Computed values

Rb4Sc19In10 [P-3m1]
functional: r²SCAN+rVV10
density: 3.85 g/cm³
energy above competing phases: 54 meV/atom
cohesive energy: 3.71 eV/atom
states at Fermi level: 0.85 per eV per atom

Ba3Mo2O9 [R-3c]
functional: DFT (r2SCAN)
density: 6.01 g/cm³
energy above competing phases: 7 meV/atom
cohesive energy: 5.84 eV/atom